[r2SCAN-L] antiperovskite AlCTi3: volume of the unit cell (5 atoms) = 72.25 Å³
[r2SCAN+rVV10] FePdSb4 (space group P2/m, no. 10): volume of the unit cell (6 atoms) = 129.6 Å³
[DFT (r2SCAN)] MnSe2Tl (space group R-3m, no. 166): volume of the unit cell (hexagonal axes, 12 atoms) = 286.8 Å³
[DFT (PBE)] lautite (CuAsS) (space group Pnma): volume of the unit cell (Z = 4) = 238.9 Å³
[DFT (r2SCAN)] AlBaPd2 (space group R-3m, no. 166): volume of the unit cell (hexagonal axes) = 285.5 Å³, number of formula units Z = 3
[DFT (r2SCAN)] F6K2Y (space group P-62m, no. 189): volume of the unit cell = 134.0 Å³, number of formula units Z = 1
[SevenNet-0 (machine-learned potential)] AlInO3 (space group Pm-3m, no. 221): volume of the unit cell = 51.25 Å³, number of atoms in the cell = 5
[DFT (r2SCAN)] AlMo2Ti2 (space group R-3m, no. 166): volume of the unit cell (hexagonal axes, Z = 3) = 237.3 Å³, volume per atom = 15.82 Å³